DFT results

Q: What does r²SCAN+rVV10 with HSE06 band edges give for N on O's site in β-V2O5 (space group P21/m) (site 2e at 0.44 0.25 0.32, in equilibrium with the phases into which the crystal would decompose) (remark: further charges may be stable)?
A: The formation energy with Fermi level in mid gap is 3.88 eV.

Q: What does r²SCAN with HSE06 band edges give for the point defect S_Te in Cu2 S3 Si1 Te1 Zn1 (space group #8) (at the defect's most favorable μ limit) (remark: Its formation energy is below zero at every Fermi level, so either the crystal takes up this defect in bulk, or a competing phase that would limit it isn't listed)?
A: The formation energy with Fermi level in mid gap is -0.14 eV.

Task: estimate the r²SCAN+rVV10 with HSE06 band edges result for the point defect N_Te in 2H-WTe2 (space group #194) (at the defect's most favorable μ limit).
Answer: formation energy with Fermi level in mid gap 1.40 eV

Task: estimate the r²SCAN with HSE06 band edges result for the point defect Mg_Ga in Ag1 Ga1 S5 Zn3 (space group #1) (under growth conditions most conducive to the defect, on the 1a site at (0.01, 0.19, 0.6)) (remark: further charges may be stable).
Answer: formation energy with Fermi level in mid gap 0.04 eV

Task: estimate the r²SCAN+rVV10 with HSE06 band edges result for the point defect V_Se in Ag1 Rb1 Se4 (space group #19) (under growth conditions most conducive to the defect, on the 4a site at (0.13, 0.68, 0.62)) (remark: further charges may be stable).
Answer: formation energy with Fermi level in mid gap 0.86 eV

Q: What does r²SCAN with HSE06 band edges give for interstitial Ta in Li5TaO5 (space group C2/m) (in the growth that favours it most) (remark: further charges may be stable)?
A: The formation energy with Fermi level in mid gap is 0.02 eV.

Task: estimate the r²SCAN with HSE06 band edges result for a vanadium-on-Cu antisite in Cu2 Rb1 S4 V1 (space group #40) (4b (0.25 0.4 0.25), allowed μi giving the lowest defect E_form) (remark: further charges may be stable).
Answer: formation energy with Fermi level in mid gap 0.93 eV

Task: estimate the r²SCAN with HSE06 band edges result for the point defect C_Si in 21R-SiC (under growth conditions most conducive to the defect, on the 3a site at (0, 0, 0.62)).
Answer: formation energy with Fermi level in mid gap 3.35 eV

Q: What does r²SCAN with HSE06 band edges give for Zr on Bi's site in monazite-type BiPO4 (space group P21/c) (in the growth that favours it most) (remark: further charges may be stable)?
A: The formation energy with Fermi level in mid gap is 0.38 eV.

Task: estimate the r²SCAN with HSE06 band edges result for the point defect Sb_Sn in kesterite Cu2MgSnSe4 (at the defect's most favorable μ limit).
Answer: formation energy with Fermi level in mid gap 0.70 eV

Task: estimate the r²SCAN+rVV10 with HSE06 band edges result for the point defect Sb_Ga in ordered Ga0.75Al0.25Sb (space group #215) (at the defect's most favorable μ limit) (remark: further charges may be stable).
Answer: formation energy with Fermi level in mid gap 1.60 eV

Q: What does r²SCAN+rVV10 with HSE06 band edges give for Ag on Mo's site in 2H-MoS2 (space group P63/mmc) (in the growth that favours it most)?
A: The formation energy with Fermi level in mid gap is 4.12 eV.

Q: What does r²SCAN+rVV10 with HSE06 band edges give for the point defect V_O in leiteite ZnAs2O4 (Wyck. 4e, frac. coords 0.5 0.24 0.69, defect's lowest-energy growth limit)?
A: The formation energy with Fermi level in mid gap is 1.99 eV.

Q: What does r²SCAN with HSE06 band edges give for the point defect F_O in rock-salt SrO (at the defect's most favorable μ limit) (remark: further charges may be stable)?
A: The formation energy with Fermi level in mid gap is -1.17 eV.

Q: What does r²SCAN with HSE06 band edges give for the point defect Mg_In in chalcopyrite CuInS2 (space group #122) (at the defect's most favorable μ limit)?
A: The formation energy with Fermi level in mid gap is 0.31 eV.

Task: estimate the r²SCAN with HSE06 band edges result for the point defect O_i in N2 O3 Zr3 (space group #63) (at the defect's most favorable μ limit).
Answer: formation energy with Fermi level in mid gap 3.14 eV

Task: estimate the r²SCAN with HSE06 band edges result for the point defect V_Ba in Ba1 Nb2 O6 (space group #55) (at the defect's most favorable μ limit).
Answer: formation energy with Fermi level in mid gap 1.20 eV

Q: What does r²SCAN+rVV10 with HSE06 band edges give for the point defect H_i in Al2 As3 In1 (space group #9) (at the defect's most favorable μ limit)?
A: The formation energy with Fermi level in mid gap is 1.93 eV.

Task: estimate the r²SCAN+rVV10 with HSE06 band edges result for interstitial I in Na2PbI4 (space group Cmmm) (in the growth that favours it most).
Answer: formation energy with Fermi level in mid gap 2.71 eV

Q: What does r²SCAN+rVV10 with HSE06 band edges give for the point defect V_Se in Ag1 Al1 Hg2 Se4 (space group #121) (at the defect's most favorable μ limit) (remark: further charges may be stable)?
A: The formation energy with Fermi level in mid gap is 1.27 eV.

Task: estimate the r²SCAN+rVV10 with HSE06 band edges result for Dy on Au's site in Au3NbTe4 (space group P-43m) (in the growth that favours it most).
Answer: formation energy with Fermi level in mid gap 2.74 eV

Q: What does r²SCAN+rVV10 with HSE06 band edges give for the point defect Y_Th in β-ThCl4 (at the defect's most favorable μ limit) (remark: further charges may be stable)?
A: The formation energy with Fermi level in mid gap is 0.06 eV.

Task: estimate the r²SCAN with HSE06 band edges result for the point defect V_Li in In1 Li1 Mo3 O8 (space group #156) (at the defect's most favorable μ limit) (remark: further charges may be stable).
Answer: formation energy with Fermi level in mid gap 0.30 eV

Task: estimate the r²SCAN+rVV10 with HSE06 band edges result for the point defect Te_Zn in ordered ZnTe0.5Se0.5 (space group #115) (at the defect's most favorable μ limit).
Answer: formation energy with Fermi level in mid gap 1.98 eV